DFT results

At the r2SCAN with HSE06 band edges level, a substitutional O impurity at the N site in N₃Sr₂Ta (Cmc2₁, No. 36) (8b (0.14 0.2 0.53), allowed μi giving the lowest defect E_form) (remark: further charges may be stable) shows a formation energy for EF in the middle of the band gap of -0.22 eV.
According to r2SCAN+rVV10 with HSE06 band edges, a Hf-on-Zr antisite in Hf₃S₈Zr (R3̄m, No. 166) (under the most favorable growth conditions for the defect) has a formation energy for EF in the middle of the band gap of -0.05 eV.
According to r2SCAN with HSE06 band edges, a substitutional Mg impurity at the Cu site in As₄Ca₃Cu₂Zn₂ (P3̄m1, No. 164) (under the most favorable growth conditions for the defect) has a formation energy for EF in the middle of the band gap of 1.78 eV.
At the r2SCAN with HSE06 band edges level, a vacancy on the Bi sublattice in Bi₆MgO₁₆S₂ (C2, No. 5) (4c position, (x, y, z) = (0.16, 0.58, 0.99), growth chemical potentials minimizing the defect's E_form) shows a formation energy for EF in the middle of the band gap of 2.04 eV.
According to r2SCAN with HSE06 band edges, a substitutional O impurity at the F site in BFN₂Sr₂ (Pnma, No. 62) (under the most favorable growth conditions for the defect) (remark: further charges may be stable) has a formation energy for EF in the middle of the band gap of 0.79 eV.
According to r2SCAN with HSE06 band edges, O vacancy in KGeO(PO4) (Pna21) (site 4a at 0.23 0.55 0.69, in the growth that favours it most) has a formation energy for EF in the middle of the band gap of 1.23 eV.
At the r2SCAN+rVV10 with HSE06 band edges level, interstitial O in antiperovskite GeOSr₃ (Pnma, No. 62) (under the most favorable growth conditions for the defect) (remark: further charges may be stable) shows a formation energy for EF in the middle of the band gap of 1.38 eV.
At the r2SCAN with HSE06 band edges level, the H interstitial in lithium tantalate (LiTaO₃) (Pnma, No. 62) (under the most favorable growth conditions for the defect) shows a formation energy for EF in the middle of the band gap of 0.17 eV.